MgCdSi₂SbAs₃ [P1, triclinic] was studied in Hartree-Fock, where its cell volume V equals 210.7 Å³ and its number of atoms in the cell equals 8.
Within r2SCAN, Mn₂Ni₉Ga [P4/mmm, tetragonal] is found to have a cell volume V (12 atoms) of 133.4 Å³ and a volume per atom of 11.12 Å³.
Ti3Mn [Immm] was studied in r2SCAN, where its cell volume V (Z = 2) equals 121.2 Å³ and its volume per atom equals 15.15 Å³.
VAu₂ [Cmcm, orthorhombic] was studied in SCAN, where its cell volume V (Z = 4) equals 195.1 Å³.
AgBiS₂ (silver bismuth disulfide) [P-4m2, tetragonal] was studied in CAM-B3LYP, where its cell volume V (4 atoms) equals 115.7 Å³.
Gd₃Ag₃Si₂Ge [P-62m, hexagonal] was studied in r2SCAN, where its cell volume V (Z = 1) equals 186.3 Å³.
Zr₂Rh₄AlAs [R-3m, rhombohedral] was studied in rVV10, where its cell volume V (hexagonal axes) equals 396.5 Å³ and its number of formula units Z equals 3.
Within HSE06, Cu₂MgSiSeS₃ [Cm, monoclinic] is found to have a cell volume V of 314.9 Å³ and a number of atoms in the cell of 16.
Within SevenNet-l3i5 (machine-learned potential), AlPO4 [Cmmm] is found to have a cell volume V (12 atoms) of 98.47 Å³.
Within PBEsol, PtB (platinum monoboride) [R-3m, rhombohedral] is found to have a cell volume V (hexagonal axes, Z = 6) of 137.0 Å³.
Within PET-OMAD-S+D3(BJ) (machine-learned potential), InGa₃Al₂Sb₆ [Pmm2, orthorhombic] is found to have a cell volume V (Z = 1) of 343.8 Å³ and a volume per atom of 28.65 Å³.
Lu₂HfO₅ [Pnma, orthorhombic] was studied in r2SCAN, where its cell volume V equals 421.8 Å³, its number of formula units Z equals 4 and its volume per atom equals 13.18 Å³.
tetragonal LaVO4 [I41/amd] was studied in r2SCAN, where its cell volume V (24 atoms) equals 364.8 Å³.
Mg₂Sn₂S₃Se [R-3m, rhombohedral] was studied in r2SCAN, where its cell volume V (hexagonal axes) equals 522.5 Å³ and its number of atoms in the cell equals 24.
Within HSE06, Ba₂CeTaO₅N [I4mm, tetragonal] is found to have a cell volume V (Z = 2) of 311.8 Å³ and a volume per atom of 15.59 Å³.
Pt₃Ag₇ [Pmm2, orthorhombic] was studied in EAM (force field), where its cell volume V (Z = 1) equals 160.5 Å³.